Simulation summary

DFT-r2SCAN predicts that Co4AgAl5 (P4/mmm) has a total magnetic moment of 0.00 μB per formula unit.
r2SCAN+rVV10 gives RhMn (No. 221) (remark: other calculations of this phase find no net moment) a total magnetic moment of 4.12 μB per formula unit.
HSE06+D3 gives BiCsF4 (No. 4) a total magnetic moment of 0.00 μB per formula unit.
r2SCAN+rVV10 predicts that Al3Y5Se12 (No. 230) has a total magnetic moment of 0.00 μB per formula unit.
DFT-PBEsol predicts that Co3Mo (No. 221) (remark: another spin order may be lower) has a total magnetic moment of 0.51 μB per formula unit.
revTPSS gives Co2LaB2 (No. 139) a total magnetic moment of 0.00 μB per formula unit.
DFT-r2SCAN gives OsMn3 (No. 71) a total magnetic moment of 0.00 μB per formula unit.
DFT-r2SCAN predicts that Mo2InCuO8 (No. 15) has a total magnetic moment of 0.00 μB per formula unit.
r2SCAN+U+rVV10 gives FeZrF7 (Immm) a total magnetic moment of 0.00 μB per formula unit.
DFT-r2SCAN predicts that Sc2FeCoC2 (P42/mcm) has a total magnetic moment of 0.00 μB per formula unit.
PBE+U gives Nb6FePb2O18 (No. 146) (remark: another spin order may be lower) a total magnetic moment of 4.00 μB per formula unit.
DFT-r2SCAN gives Hf4K8Te3F18 (No. 176) a total magnetic moment of 0.00 μB per formula unit.
DFT-HSE06 predicts that TaNbVO6 (No. 102) (remark: not the ground state) has a total magnetic moment of 3.00 μB per formula unit.
r2SCAN+rVV10 gives PmMgIn2 (Fm-3m) (remark: 4f moments left out) a total magnetic moment of 0.00 μB per formula unit.
DFT-PBE gives TaReCo (Imma) a total magnetic moment of 0.00 μB per formula unit.
r2SCANh predicts that Sn4Be5Cu4Li5NaSiS20 (No. 82) has a total magnetic moment of 0.00 μB per formula unit.
r2SCAN+rVV10 predicts that In2Hg2Se5 (No. 5) has a total magnetic moment of 0.00 μB per formula unit.
DFT-PBEsol gives TiRuBa2O6 (No. 123) (remark: doubtful) a total magnetic moment of 0.27 μB per formula unit.
DFT-r2SCAN predicts that Hf12PbCa7O32 (No. 8) has a total magnetic moment of 0.00 μB per formula unit.
DFT-r2SCAN gives CrCs4Te4 (No. 121) (remark: another spin order may be lower) a total magnetic moment of 2.00 μB per formula unit.
DFT-PBE gives ZnMo2N (No. 63) a total magnetic moment of 0.00 μB per formula unit.
DFT-r2SCAN predicts that IrTe2 (No. 62) has a total magnetic moment of 0.00 μB per formula unit.
DFT-r2SCAN predicts that Al2NiRe (No. 139) has a total magnetic moment of 0.00 μB per formula unit.
DFT-HSE06 gives ZnSr2O2Cl2 (No. 139) a total magnetic moment of 0.00 μB per formula unit.